- Al1 Cl3 H9 N3 (P-1, triclinic): r2SCAN+rVV10 effective mass of electrons (9° from the normal to the a–c plane) 0.41 m_0, electron effective mass at 18° from the a axis 0.42 m_0, electron effective mass at 16° from the normal to the ab plane 0.43 m_0
- Ca2Ir4SnGe3 (P-4m2): r2SCAN CIE 1976 lightness 78, CIELAB a* 2, b* coordinate in CIELAB colour space 3, chroma C* 4
- Be1 Ge1 P2 (I-42d, tetragonal), phosphorus interstitial: r2SCAN with HSE06 band edges (0/1+) charge transition level above the VBM 0.92 eV, (0/1+) charge transition level below the CBM 0.69 eV, (1-/0) charge transition level above the VBM 1.02 eV, (1-/0) charge transition level below the CBM 0.59 eV
- Ag1 Pr1 Sb2 (P4/nmm, tetragonal), (100)-oriented surface, film thickness 4.3 Å: PBEsol spin polarisation of the electronic states near the Fermi level 76.43 %, largest on-site spin moment 2.205 Bohr magnetons
- Cu1 S1 Se2 Tl1 Zr1 (Cmcm, orthorhombic): r2SCAN shear modulus μ 27.8 GPa, Young's modulus 69.0 GPa, Poisson's ratio 0.24, ρ 6.60 g/cc, bulk modulus 41.5 GPa, universal elastic anisotropy (A_U) 0.93
- Mg1 S4 Ta2 (Imm2, orthorhombic), 300 K: r2SCAN median velocity of phonons carrying heat along the best-conducting direction 2.6 km s⁻¹, median τ of heat-carrying phonons along the κ_max direction 21 ps
- Ca1 Ga4 Pt2 (Pnma, orthorhombic): r2SCAN density of states at the Fermi level 0.37 per eV per atom
- Mo1 Os6 Re1 (P-6m2, hexagonal): r2SCAN mean atomic volume 14.2 Å3/atom
- WHf3Te8 (P-6m2): LDA electronic DOS in a window of about ±0.4 eV centered on the Fermi energy 0.391 states/eV per atom
- ZnSiP (C2/m), holes: HSE06+SOC S at carrier concentration 1e+18 cm⁻³ and T = 900 K -14 uV/K, S at carrier concentration 1e+19 cm⁻³ and T = 900 K 219 uV/K, S at carrier concentration 1e+20 cm⁻³ and T = 900 K 169 uV/K, S at carrier concentration 1e+21 cm⁻³ and T = 900 K 72 uV/K
- Al1 Mn1 Ta6 (Pm-3, cubic): r2SCAN J_s 0.055 T, Fermi-level spin polarization -20 %
- O6 Sc1 V2 (Cm, monoclinic): r2SCAN+U phonon free energy at 50 K 74 meV per atom, phonon free energy at 100 K 73 meV per atom, phonon free energy at 200 K 64 meV per atom, phonon free energy at 298 K 49 meV per atom, phonon free energy at 600 K -33 meV per atom, phonon free energy at 1000 K -195 meV per atom
- MgMnW2O8 (P-1), 2 + 2 superlattice: r2SCAN+rVV10 (remark: not the ground state) net magnetic moment μ 0.42 μB per atom
- Ag2O3 (disilver trioxide) (Fdd2, orthorhombic): r2SCAN energy above hull (E_hull) 86 meV per atom, cohesive energy per atom 2.90 eV per atom, ρ 7.00 g/cc; vs experiment: density 7.084 g/cm³
- KMnO2 (P21/m): r2SCAN+U first-order pressure coefficient of the electronic gap -3.7 meV/GPa, calculated change in band gap per unit volumetric strain 0.22 eV, calculated volume deformation potential of the minimum direct band gap -0.19 eV, relative change in magnetic moment per unit volumetric strain, (dM/M)/(dV/V) 0.11, bulk modulus 59.5 GPa
- As1 Ba1 Ga1 (C2/m, monoclinic): r2SCAN+rVV10 interband part of Im ε(ω) at a photon energy of 3 eV 14, interband part of Im ε(ω) at a photon energy of 5 eV 8.7
- Ca2 O3 V1 (C2/m, monoclinic): r2SCAN+U largest atomic magnetic moment 2.25 Bohr magnetons, J_s 0.00 T, energy advantage of parallel spin alignment over the best alternative arrangement -89 meV per magnetic atom
- Br8 Ca1 Ce1 Na2 (P2/m, monoclinic): r2SCAN+rVV10 ΔE(VB1–VB2) 0.28 eV
- cubic gallium(III) arsenide, zinc-nitrogen pair (Zn_Ga–N_As): HSE06 (remark: shallow levels aren't counted) stable charge state for all Fermi levels in the gap -1 e
- Mg2Sn5 (P4/mbm), (100) surface, 10.4 Å film: PET-MAD-S 1.6 (machine-learned potential) specific surface energy 0.49 J/m²
- C1 Ge2 Mn4 N1 (P-3m1, trigonal): r2SCAN density of states at the Fermi level 0.39 per eV per atom
- Cl6 Li2 Mn1 Tl1 (P-1, triclinic): r2SCAN+U+rVV10 mean atomic volume 24.8 Å3/atom
- YZnGa2 (Cmcm): r2SCAN ε_1 at 633 nm 4.4, imaginary permittivity ε″ at 633 nm 28
- Al1 Ba2 Zn1 (R3m, rhombohedral), germanium atom occupying an aluminum lattice site, sublattice concentration 1/7: r2SCAN+D3(BJ)-ATM electronic DOS in a window of about ±0.4 eV centered on the Fermi energy 0.923 states/eV per atom